DFT results

1. Ca2CdS3 [Immm]: DFT (PBEsol) electron effective mass 0.44 mₑ